Simulation summary

Compound & Symmetry & Case & Theory & Remark & Highest phonon wavenumber at q = 0 (without LO–TO splitting) [cm^-1] \\
\hline
LaCrO4(OH) & P21/c, #14 & - & r2SCAN & without LO-TO splitting & 3719 \\
Ag2P3O9 & P63/mcm, #193 & - & r2SCAN & has imaginary modes; without LO-TO splitting & 1163 \\
Mg2CoSn & P63/mmc, #194 & +2% uniaxial deformation along [11-20], cell otherwise fixed & SevenNet-0 (machine-learned potential) & without LO-TO splitting & 285 \\
ordered Ga0.2Al0.8As0.4P0.6 & I-4m2, #119 & - & PET-OMAD-S (machine-learned potential) & without LO-TO splitting & 450 \\
Ba2GaTaO6 & Fm-3m, #225 & - & r2SCAN & without LO-TO splitting & 789 \\
NdS2 & P21/c, #14 & - & r2SCAN & without LO-TO splitting & 406 \\
LiBa2AlS4 & P21/m, #11 & - & r²SCAN+rVV10 & without LO-TO splitting & 471 \\
RuCuZn & P4/nmm, #129 & constrained to the RuCuAl lattice & PBEsol & without LO-TO splitting & 284 \\
NaRhCl6 & R-3 & - & PBEsol & without LO-TO splitting & 338 \\
GeSc2Se4 & R3m, #160 & - & r²SCAN+rVV10 & without LO-TO splitting & 299 \\
Zn3V4(PO4)6 & P-1, #2 & - & r²SCAN+U & without LO-TO splitting & 1212 \\
ordered In0.5Ga0.5Sb & P-4m2, #115 & +1.8% [110]/[001] shear strain & PBEsol & without LO-TO splitting & 206 \\
InSbTe3 & R3m, #160 & - & rVV10 & without LO-TO splitting & 149 \\
ordered Mg0.5Zn0.5RhN & P4/mmm, #123 & - & SG4 & without LO-TO splitting & 755 \\
SnZnS2 & P-3m1 & - & PBEsol & without LO-TO splitting & 248 \\
PrBi2O4Br & P4/mmm & - & r2SCAN & without LO-TO splitting & 519 \\